Calculated properties

- VMnFe4 (space group F-43m): PBEsol+SOC (remark: doubtful; another spin order may be lower) magnetic moment 10.42 μB/formula unit
- KCu2TcCl8 (space group P-1): r2SCAN+U+rVV10 net moment per formula unit 0.00 μB
- KAlSn (space group P-6m2): r²SCAN magnetic moment 0.00 μB per formula unit
- FeTaV2O8 (space group Cmmm): r2SCAN+U net moment m per formula unit 0.00 μB
- Co2OTe (space group P3m1): GGA-PBE (remark: another spin order may be lower) total magnetic moment 2.67 μB per formula unit
- SiO(SO3) (space group P3m1): r2SCAN+rVV10 total spin moment 0.00 μB/formula unit
- Ba6Sr12Ca (space group R-3): r²SCAN total spin moment 0.00 μB per formula unit
- Fe6Ni5Rh (space group Cmmm): r²SCAN net moment per formula unit 21.50 μB
- AlAs3O6 (space group Cc): r2SCAN+rVV10 magnetic moment 0.00 μB/formula unit
- RbHClF (space group Pmn2_1): r²SCAN magnetic moment 0.00 μB/formula unit
- Zn2Cr3CoO8 (space group C2/m): PBE+U (remark: another spin order may be lower) total magnetic moment 3.00 μB/formula unit
- Zr2Rh5Al (space group Pbam): r²SCAN total magnetic moment per formula unit 0.00 μB
- MnFeBr4 (space group P2_12_12): r2SCAN+U+rVV10 total spin moment per formula unit 0.00 μB
- Ti3Ni5P4 (space group Pm): r²SCAN net moment per formula unit 0.00 μB
- ScFe4B (space group P6/mmm): r²SCAN net magnetic moment 8.26 μB/formula unit
- Mn5Si (space group Cmmm): r²SCAN net magnetic moment 2.09 μB/formula unit
- CuGa3P2S2 (space group P-4m2): r2SCAN+rVV10 magnetic moment per formula unit 0.00 μB
- VP5O15 (space group P2_1/m): r2SCAN+rVV10 net magnetic moment 0.00 μB/formula unit
- LuFe6Sn6 (space group P6/mmm): GGA-PBEsol net magnetic moment 0.00 μB per formula unit
- Hf2B2Bi (space group P-6m2): r²SCAN magnetic moment 0.00 μB per formula unit
- D019 CeAl3: GGA-PBE net magnetic moment 0.5 μB/formula unit
- MnBi2 (space group Pnnm): HSE (remark: not the ground state; doubtful: it relaxed to a cell whose proportions differ from the given one's by over 8%) magnetic moment 4.60 μB/formula unit
- AgI2Cl (space group Cm): r2SCAN+rVV10 total magnetization 0.00 μB per formula unit
- Ba2AuN (space group R-3m): r2SCAN+rVV10 total spin moment 0.00 μB/formula unit